Simulation summary

With r2SCAN, we obtain for Au6Al in R-3 (at 10 GPa) a density of states N(E) averaged over approximately E_F ± 0.2 eV of 0.294 states/eV per atom.
With TM, we obtain for Mn2Rh3As in P-3m1 a density of states N(E) averaged over approximately E_F ± 0.2 eV of 0.471 states/eV per atom, a spin polarisation near the Fermi level of 26.95 % and a largest local spin magnetic moment μ_spin of 3.767 μB.